compound	space group	system	functional	maximum first-shell Pb–neighbour separation r_max [angstrom]	average transverse strain [%]
SnPbZnMgS4	P2/m	ε_[010] = +1.2%, uniaxial	r²SCAN	2.948	-0.394